r2SCAN predicts that Pd6SnY in #225 has a cell volume V (Z = 4) of 530.2 Å³.
r²SCAN+D4 predicts that dehydroxylated pyrophyllite (Al2Si4O11) in P-1 has a unit cell volume (Z = 1) of 217.8 Å³ and a volume per atom of 12.81 Å³.